DFT results

As3 Ca3 Cu6 P1 Sb2 (space group P31m, no. 157)
functional: PBEsol
unit cell volume (15 atoms): 292.2 Å³

Ge1 N2 Zr1 (space group R-3m, no. 166)
functional: PBEsol
cell volume V (hexagonal axes, 12 atoms): 152.0 Å³

Cu1 Ni2 (space group P-3m1, no. 164)
functional: PBEsol
cell volume V (3 atoms): 31.96 Å³

Ge7 Sc3 (space group Cmmm, no. 65)
functional: r2SCAN
volume of the unit cell (20 atoms): 363.0 Å³
volume per atom: 18.15 Å³

Au1 O1 Rb1 (space group I4/mmm, no. 139)
functional: HSE06
cell volume V: 593.5 Å³
number of formula units Z: 8

Ta3NbC2 (space group P3m1)
functional: PBEsol
cell volume: 81.98 Å³
number of formula units Z: 1

Co1 Fe1 Ni2 (space group Fm-3m, no. 225)
functional: EAM (force field)
unit cell volume (16 atoms): 180.7 Å³

Au1 Cs1 O1 (space group Cmcm, no. 63)
functional: r²SCAN+rVV10
volume of the conventional unit cell (12 atoms): 349.3 Å³

Bi1 Br1 (space group C2/m, no. 12)
functional: LDA
unit cell volume: 523.1 Å³
number of atoms in the cell: 16

Al1 Li1 O4 Si1 (space group C2221, no. 20)
functional: r2SCAN
cell volume V (28 atoms): 322.8 Å³
volume per atom: 11.53 Å³

Ca1 Pt1 Sb1 (space group F-43m, no. 216)
functional: r²SCAN+rVV10
cell volume: 285.0 Å³
number of formula units Z: 4

H1 Si1 (space group R-3m, no. 166)
functional: r²SCAN+D3(BJ)
cell volume (hexagonal axes): 188.9 Å³
number of atoms in the cell: 12

Ir3Ga (space group Pm-3m)
functional: r2SCAN
conventional cell volume (4 atoms): 56.92 Å³

C2 Nb1 Si1 (space group P3m1, no. 156)
functional: r2SCAN
unit cell volume: 97.97 Å³
number of atoms in the cell: 8

As2 In2 S1 Se1 Zn2 (space group Pm, no. 6)
functional: PET-OMat-S (machine-learned potential)
conventional cell volume: 416.6 Å³
number of atoms in the cell: 16

Ge1 Si1 W1 (space group I4mm, no. 107)
functional: MACE-MPA-0 (machine-learned potential)
conventional cell volume: 86.48 Å³
number of formula units Z: 2

2H-LiNbSe2 (space group P63/mmc, no. 194)
functional: r²SCAN+rVV10
unit cell volume (8 atoms): 143.8 Å³

CoTeO3 (space group Pnma)
functional: r²SCAN+U
unit-cell volume (20 atoms): 243.2 Å³
volume per atom: 12.16 Å³

O8 Si1 Sn3 (space group R-3, no. 148)
functional: MACE-MPA-0 (machine-learned potential)
volume of the conventional unit cell (hexagonal axes): 373.1 Å³
number of formula units Z: 3

ScTiCu4In2 (space group P4/mmm)
functional: LDA
cell volume V: 116.5 Å³
number of atoms in the cell: 8

face-centered cubic Ru
functional: PBE
unit cell volume: 55.81 Å³
number of atoms in the cell: 4

Mo2 Nb1 Sb1 (space group P42/mmc, no. 131)
functional: PBEsol
cell volume (Z = 2): 133.6 Å³
volume per atom: 16.71 Å³

Hf1 N2 Zn1 (space group R-3m, no. 166)
functional: PBEsol
conventional cell volume (hexagonal axes): 163.8 Å³
number of atoms in the cell: 12

Rh2VSi (space group I4/mmm)
functional: PBE
conventional cell volume: 107.0 Å³
number of formula units Z: 2

Ru2 Ta1 Ti2 V2 Zr1 (space group P-4m2, no. 115)
functional: PBEsol
volume of the conventional unit cell (Z = 1): 122.3 Å³

Hf1 I2 Lu2 O4 (space group P-3m1, no. 164)
functional: r²SCAN+D4
volume of the conventional unit cell: 164.7 Å³
number of formula units Z: 1

InNb2S4 (space group Imm2)
functional: r2SCAN
unit cell volume: 311.1 Å³
number of formula units Z: 2

SnHgS2 (space group P-3m1)
functional: PBEsol
conventional cell volume: 100.6 Å³
number of formula units Z: 1

CuS2 (space group Pa-3)
functional: r2SCAN
volume of the unit cell: 193.6 Å³
number of formula units Z: 4
volume per atom: 16.13 Å³

F6 Mg1 Rb1 Sc1 (space group F-43m, no. 216)
functional: r2SCAN
cell volume: 528.5 Å³
number of atoms in the cell: 36

C14 CaMg2
functional: optB88-vdW
volume of the unit cell (12 atoms): 332.6 Å³
volume per atom: 27.72 Å³

Al2 Sn4 Sr3 (space group C2/m, no. 12)
functional: PBEsol
volume of the unit cell: 515.3 Å³
number of formula units Z: 2